Computed values

1. SrCa2SSe2 (Immm): PET-MAD-S 1.6 (machine-learned potential) (remark: without LO-TO splitting) highest optical phonon frequency at Γ 221 1/cm
2. CdHgZn2Se4 (P3m1), at 6 GPa: PET-OMat-S (machine-learned potential) (remark: without LO-TO splitting) highest optical phonon frequency at Γ 246 1/cm
3. Tm$_{3}$ErLi$_{4}$Te$_{8}$ (R$\bar{3}$m): r²SCAN+rVV10 shifted to the HSE06 gap (remark: 4f levels left out) calculated absorption onset relative to the band gap 1.29 eV, absorption threshold for vertical transitions at α = 10 μm⁻¹ 2.98 eV, absorption coefficient at 589 nm from direct transitions 0.00 per μm, maximum theoretical PV efficiency for a 0.5-micrometer-thick absorber (direct absorption only) 3.0 %
4. alpha-aluminium oxide (R$\bar{3}$c), C–Ga complex (C$_\text{Al}$–Ga$_\text{Al}$): HSE06 hybrid DFT (remark: C_Al–Ga_Al(-4) has rearranged away from the named sites; the host may rearrange around C_Al–Ga_Al(-4); C_Al–Ga_Al(-4) may not be converged; the host may rearrange around C_Al(-3)) pairing energy for (C$_\text{Al}$-Ga$_\text{Al}$)[4-] from C$_\text{Al}$[3-] + Ga$_\text{Al}$[-] (energy cost of separating the pair) 2.31 eV
5. VTiMnSe$_{4}$ (Cm): r²SCAN+U and PBEsol+U (remark: signs depend on the cell's orientation) e$_{31}$ -0.19 C/m², e$_{32}$ -0.27 C/m², e$_{33}$ 0.17 C/m², e$_{35}$ 0.36 C/m²
6. SrPdSe$_{2}$O$_{6}$ (C2/c): r2SCAN meta-GGA Bader volume averaged over Sr sites 17.5 Å3, Bader volume averaged over Pd sites 17.4 Å3, Bader volume averaged over Se sites 15.0 Å3, Bader volume averaged over O sites 15.7 Å3
7. gadolinium(III) sulfide(001) surface (Pnma), 7.5-Å-thick slab: HSE12 (remark: doubtful: it includes the strain energy of another functional's geometry) surface energy σ 0.76 J/m²
8. AuAl (Pnma): r2SCAN meta-GGA volume-specific absorption cross-section σ$_{abs}$/V of a small sphere in H₂O (400–700 nm) 11 μm²/μm³, volume-specific absorption cross-section σ$_{abs}$/V of a small sphere in H₂O (700–1350 nm) 4.2 μm²/μm³